Within r2SCAN+rVV10, La10 Sb3 Te3 (space group P-62m, No. 189) is found to have a number of electrons in occupied 5p states per Sb atom of 3.6, a mean energy of the filled antimony 5p states measured from the Fermi level of -2.54 eV, a number of electrons in occupied 5s states per Te atom of 1.6, a mean energy of the filled tellurium 5s states measured from the Fermi level of -12.09 eV, a number of electrons in occupied 5p states per Te atom of 4.2 and a mean energy of the filled tellurium 5p states measured from the Fermi level of -3.99 eV.

Within DFT (r2SCAN), Cr2 Na1 O8 Pa1 (space group I-4m2, No. 119) is found to have a number of electrons in occupied 2p states per O atom of 4.7 and an oxygen 2p band centre (filled states only, valence band top at zero) of -3.98 eV.

At1 Cs1 F1 (space group I4/mmm, No. 139) was studied in r2SCAN+rVV10, where its number of electrons in occupied 5p states per Cs atom equals 6.0, its cesium 5p band centre (filled states only, valence band top at zero) equals -7.76 eV, its number of electrons in occupied 6p states per At atom equals 4.9, its astatine 6p band centre (filled states only, valence band top at zero) equals -1.89 eV, its number of electrons in occupied 2p states per F atom equals 5.8 and its fluorine 2p band centre (filled states only, valence band top at zero) equals -3.19 eV.

Mg1 Rh3 Sc2 (space group P-3m1, No. 164) was studied in DFT (r2SCAN), where its number of electrons in occupied 3d states per Sc atom equals 1.8, its mean energy of the filled scandium 3d states measured from the Fermi level equals -2.47 eV, its number of electrons in occupied 4d states per Rh atom equals 8.6 and its mean energy of the filled rhodium 4d states measured from the Fermi level equals -2.40 eV.

K1 Np4 O12 (space group C2/m, No. 12) was studied in r2SCAN+U, where its number of electrons in occupied 2p states per O atom equals 4.5 and its oxygen 2p band centre (filled states only, valence band top at zero) equals -2.70 eV.

Cs1 I4 Rb1 Sr1 (space group I4mm, No. 107) was studied in r2SCAN+rVV10, where its number of electrons in occupied 5p states per Cs atom equals 6.0, its cesium 5p band centre (filled states only, valence band top at zero) equals -7.44 eV, its number of electrons in occupied 4p states per Rb atom equals 6.0, its rubidium 4p band centre (filled states only, valence band top at zero) equals -10.23 eV, its number of electrons in occupied 5p states per I atom equals 5.8 and its iodine 5p band centre (filled states only, valence band top at zero) equals -0.95 eV.

Bi2 Ni2 Sc1 Y1 (space group Pm, No. 6) was studied in DFT (r2SCAN), where its number of electrons in occupied 4d states per Y atom equals 2.3, its yttrium 4d band centre (filled states only, valence band top at zero) equals -2.66 eV, its number of electrons in occupied 3d states per Sc atom equals 1.9, its scandium 3d band centre (filled states only, valence band top at zero) equals -2.16 eV, its number of electrons in occupied 3d states per Ni atom equals 9.0 and its nickel 3d band centre (filled states only, valence band top at zero) equals -1.96 eV.

B2 Mn5 Nb1 Sc2 (space group P4/mbm, No. 127) was studied in DFT (r2SCAN), where its number of electrons in occupied 3d states per Sc atom equals 1.9, its mean energy of the filled scandium 3d states measured from the Fermi level equals -1.94 eV, its number of electrons in occupied 4d states per Nb atom equals 4.4, its mean energy of the filled niobium 4d states measured from the Fermi level equals -2.25 eV, its number of electrons in occupied 3d states per Mn atom equals 5.7 and its mean energy of the filled manganese 3d states measured from the Fermi level equals -2.39 eV.

C1 Fe2 Si2 Tm2 (space group C2/m, No. 12) was studied in DFT (r2SCAN), where its number of electrons in occupied 5d states per Tm atom equals 2.2, its number of electrons in occupied 3d states per Fe atom equals 6.9, its mean energy of the filled iron 3d states measured from the Fermi level equals -2.37 eV, its number of electrons in occupied 3p states per Si atom equals 3.0, its mean energy of the filled silicon 3p states measured from the Fermi level equals -3.32 eV and its number of electrons in occupied 2p states per C atom equals 3.3.

Ag4 Mg5 Pd1 (space group P4/mmm, No. 123) was studied in DFT (r2SCAN), where its number of electrons in occupied 4d states per Pd atom equals 9.7, its mean energy of the filled palladium 4d states measured from the Fermi level equals -3.11 eV, its number of electrons in occupied 4d states per Ag atom equals 9.9 and its mean energy of the filled silver 4d states measured from the Fermi level equals -5.36 eV.

Ge3 Ir4 Mg1 Sr2 (space group P-4m2, No. 115) was studied in DFT (r2SCAN), where its number of electrons in occupied 5d states per Ir atom equals 8.3, its mean energy of the filled iridium 5d states measured from the Fermi level equals -2.70 eV, its number of electrons in occupied 4s states per Ge atom equals 1.5, its mean energy of the filled germanium 4s states measured from the Fermi level equals -9.43 eV, its number of electrons in occupied 4p states per Ge atom equals 3.0 and its mean energy of the filled germanium 4p states measured from the Fermi level equals -3.95 eV.

Within DFT (r2SCAN), La2 O9 Si3 (space group P6$_3$/m, No. 176) is found to have a number of electrons in occupied 2p states per O atom of 5.0 and an oxygen 2p band centre (filled states only, valence band top at zero) of -2.27 eV.